Measured properties

composition, source, unit cell volume [Å³]
"Ba (bcc, Im-3m, 2 atoms per cell, 299 K)", experimental, 126
"Mn5Si3 (D8_8, P63/mcm, 16 atoms per cell)", experimental, 198.9